First-principles data

Ba1 Cu1 F8 Zn2 (space group P-1) was studied in DFT (r2SCAN), where its cell volume per atom equals 15 Å^3/atom.

A neutral yttrium vacancy (V$_\text{Y}$) in In4 La3 Y1 (space group P4/mmm) (32-site supercell) was studied in DFT (r2SCAN), where its electronic density of states near the Fermi level (within about 0.4 eV) equals 0.736 states/eV per atom.

Within BEEF-vdW, Fe2 Ni3 Pt2 (space group Cmmm) (uniaxial [100] strain of +0.5%) is found to have a net magnetization of 1.1 Bohr magnetons per atom.

Within r²SCAN+rVV10, amorphous SiYOxNy (Si:Y = 71:29, O:N = 61:39) (remark: a learned potential made the glass) is found to have a dielectric constant (electronic part) of 3.45 and a static relative permittivity of 10.1.

Within r²SCAN+SOC, orthorhombic perovskite ScAlO$_{3}$ is found to have a valence-band spin splitting Δ$_{v}$ of 0.00 meV, a linear spin-splitting coefficient for holes of 0.00 eV Å, a spin splitting of the conduction band of 0.00 meV and a coefficient α of the linear-in-k spin splitting in the conduction band of 0.00 eV Å.

Fe1 Mo1 O6 Ti1 (space group P4$_{2}$nm) was studied in r²SCAN+U, where its formation energy relative to the convex hull equals 63 meV/atom and its volumetric mass density equals 5.02 g/cm³.

Al2 Mn1 Se4 Te1 V1 (space group Pm) was studied in DFT (r2SCAN), where its maximum magnetic moment on an individual atom equals 4.31 μB, its saturation magnetic polarisation J$_{s}$ equals 0.00 T and its energy gain of the FM state over the most stable alternative spin configuration equals -73 meV per magnetic atom.

Cd1 Li6 Pb1 (space group R-3m) was studied in DFT (r2SCAN), where its d$_{NN}$(Li–Li) equals 2.74 angstrom, its minimum Li–Pb interatomic distance equals 2.87 angstrom and its minimum Li–Cd interatomic distance equals 2.89 angstrom.

Ag2 Cs2 Se4 Zr1 (space group C222) was studied in r²SCAN+rVV10, where its V$_{zz}$(Cs) equals -3.49 ×10²¹ V/m², its η of the EFG at Cs equals 0.53, its size of the Cs NMR quadrupolar coupling C$_{Q}$ equals 0.290 MHz, its highest ν$_{NQR}$(Cs) equals 0.060 MHz, its V$_{zz}$(Zr) equals 0.136 ×10²¹ V/m² and its η of the EFG at Zr equals 0.74.

Rb2KSbS4 (space group I-42m) was studied in r²SCAN+rVV10, where its VB1–VB2 splitting equals 0.00 eV.

Al1 K3 Te3 (space group P2$_{1}$/c) was studied in r²SCAN+rVV10 shifted to the HSE06 gap, where its refractive index for 589 nm light polarised parallel to the b-axis equals 2.25, its refractive index at 589 nm for light polarized at 53° to a equals 2.25 and its RI at 589 nm (16° from the c axis) equals 2.30.

Au3AsS3 (space group R3c) was studied in DFT (r2SCAN), where its high-frequency dielectric constant equals 8.58, its ionic part of the relative permittivity equals 0.75, its refractive index n equals 2.93, its refractive index anisotropy (Δn) equals 0.062, its reflectivity below the band gap equals 0.241 and its electronic polarizability α$_{e}$ equals 26.6 Å³ per formula unit.

a-Si$_{0.95}$B$_{0.05}$O$_{1.436}$N$_{0.359}$ was studied in DFT (r2SCAN) (remark: a learned potential made the glass), where its static relative permittivity equals 4.23.

Au1 Ga2 Ni2 (space group P4/mbm) was studied in DFT (r2SCAN), where its single-crystal elastic constant C11 equals 229 GPa, its single-crystal elastic constant C12 equals 140 GPa, its single-crystal elastic constant C13 equals 126 GPa, its single-crystal elastic constant C33 equals 223 GPa, its single-crystal elastic constant C44 equals 53.2 GPa and its single-crystal elastic constant C66 equals 53.7 GPa.

Within hybrid DFT (HSE06), a gold vacancy (V$_\text{Au}$) in Au2 O3 (space group Fdd2) (remark: further charges may be stable) is found to have a (0/+) level relative to the valence band maximum of 0.80 eV, a (0/+) level's depth below the conduction band minimum of 1.71 eV, a (-/0) level relative to the valence band maximum of 1.34 eV, a (-/0) level's depth below the conduction band minimum of 1.17 eV, a (2-/-) level relative to the valence band maximum of 1.95 eV and a (2-/-) level's depth below the conduction band minimum of 0.56 eV.

Within hybrid DFT (HSE06), F3 N1 Os1 (space group Cmcm) is found to have a computed smallest direct gap of 1.10 eV.

InGa3As3Bi (space group Cm) was studied in WC, where its electronic density of states near the Fermi level (within about 0.4 eV) equals 0.161 states/eV per atom.

Within hybrid DFT (HSE06), neutral selenium on the sulfur site (Se$_\text{S}$) (site 1 of 7) in ordered CdS$_{0.875}$Se$_{0.125}$ (space group P3m1) (relative to the pure elements, supercell of 48 atoms) (remark: doubtful: it includes the strain energy of another functional's geometry) is found to have a defect formation enthalpy ΔH$_{f}$ of 0.0 eV.

Within DFT (r2SCAN), Fe1 Sc3 (space group Pnma) is found to have a V$_{zz}$(Fe) of -3.14 ×10²¹ V/m² and a η of the EFG at Fe of 0.98.

Within DFT (r2SCAN), the O3 P1 Tl1(102) surface (space group P-42$_{1}$c) (remark: perhaps lowered by a distortion) is found to have a surface energy per unit area of 0.2 J/m2.

ilmenite-type CuVO3 (space group R-3) was studied in r²SCAN+SOC, where its r²SCAN energy gap with spin-orbit interaction equals 0.70 eV.

Within r²SCAN+rVV10, Fm-3m Pd(111) on Pbam Y4C5(010) is found to have a work of interfacial separation of 3.57 J/m2, a shortest interatomic distance across the interface of 2.00 angstrom and a Φ(Pd) − Φ(Y$_{4}$C$_{5}$) of 2.25 eV.

Within r²SCAN shifted to the HSE06 gap, In1 O6 Pu1 Sr2 (space group P2$_{1}$/c) is found to have a RI at 589 nm (8° from the c axis) of 2.05, a refractive index for 589 nm light polarised parallel to the b-axis of 2.07 and an index of refraction at 589 nm approximately perpendicular to the bc-plane of 2.08.

Within DFT (r2SCAN), Pb3 Se4 Zn1 (space group I-42m) (at the lattice parameters of Hg$_{3}$ZnSe$_{4}$) is found to have a ⟨d$_{NN}$⟩ of 2.462 angstrom and a ⟨d$_{NN}$⟩ (Pb site, 4-fold coordination) of 2.745 angstrom.